Computed values

compound & symmetry & functional & remark & result \\
\hline
tetragonal Fe$_2$PdRh & P4/mmm, #123 & MACE-MPA-0 (machine-learned potential) & not the ground state & cell volume V (4 atoms) 55.26 Å³; volume per atom 13.81 Å³ \\
Na3BiS4 & P63/mmc & r2SCAN+rVV10 & - & cell volume V (16 atoms) 356.8 Å³ \\
triclinic Al$_2$FeO$_{12}$P$_3$ & P1, #1 & r2SCAN+U & - & cell volume V 538.2 Å³; number of atoms in the cell 36 \\
rhombohedral AuF$_6$Tl & R-3m, #166 & HSE06 hybrid DFT & - & cell volume V (hexagonal axes, Z = 3) 426.5 Å³; volume per atom 17.77 Å³ \\
hexagonal Pt$_3$W & P6$_3$/mmc, #194 & MACE-MPA-0 (machine-learned potential) & - & cell volume V 123.2 Å³; number of atoms in the cell 8 \\
rhombohedral Al$_3$Hf$_2$Rh & R-3m, #166 & DFT-LDA & - & cell volume V (hexagonal axes) 289.2 Å³; number of atoms in the cell 18 \\
rhombohedral CaNiO$_8$Pt$_3$ & R-3m, #166 & r2SCAN+U & - & cell volume V (hexagonal axes) 536.2 Å³; number of formula units Z 3 \\
Cs2AgF6 & I4/mmm & r2SCAN meta-GGA & - & cell volume V 371.5 Å³; number of formula units Z 2 \\